Simulation summary

Within DFT-r2SCAN, Y2NbRh3 (R-3m) (remark: metallic, and in good metals electrons carry most of the heat) is found to have a Pugh ratio (K/G) of 2.51, a longitudinal speed of sound of 5.13 km s⁻¹, a shear wave velocity of 2.62 km s⁻¹, an average speed of sound of 2.93 km s⁻¹, a Debye temperature of 329 K and a lower limit of lattice thermal conductivity of 0.82 W m-1 K-1. Within DFT-r2SCAN, LaPdAl2 (Cmcm) (remark: metallic, and in good metals electrons carry most of the heat) is found to have a Pugh ratio (K/G) of 2.89, a longitudinal speed of sound of 4.72 km s⁻¹, a shear wave velocity of 2.30 km s⁻¹, an average speed of sound of 2.58 km s⁻¹, a Debye temperature of 275 K and a lower limit of lattice thermal conductivity of 0.66 W m-1 K-1. Y5Pd4Zn (P4/mmm) was studied in DFT-r2SCAN (remark: metallic, and in good metals electrons carry most of the heat), where its Pugh ratio (K/G) equals 2.74, its longitudinal speed of sound equals 4.28 km s⁻¹, its shear wave velocity equals 2.12 km s⁻¹, its average speed of sound equals 2.38 km s⁻¹, its Debye temperature equals 255 K and its lower limit of lattice thermal conductivity equals 0.61 W m-1 K-1. GaSe2 (P-1) was studied in r²SCAN+rVV10, where its Pugh ratio (K/G) equals 2.22, its longitudinal speed of sound equals 2.94 km s⁻¹, its shear wave velocity equals 1.56 km s⁻¹, its average speed of sound equals 1.74 km s⁻¹, its Debye temperature equals 175 K and its lower limit of lattice thermal conductivity equals 0.39 W m-1 K-1.